Computed values

Crystal & Symmetry & Theory & Calculated absorption onset energy minus bandgap [eV] & Photon energy at which the direct absorption coefficient reaches 10 μm⁻¹ [eV] & Direct-transition absorption coefficient α(589 nm) [per μm] & Ideal solar cell efficiency η (thickness L = 0.5 μm, direct absorption) [%] \\
\hline
manganese selenide & Amm2, #38 & r²SCAN shifted to the HSE06 gap & 0.40 & 2.97 & 0.00 & 8.1 \\
Sr6BiSb2As & P21/c & r²SCAN+rVV10 shifted to the HSE06 gap & 0.19 & 1.92 & 16 & 27.7 \\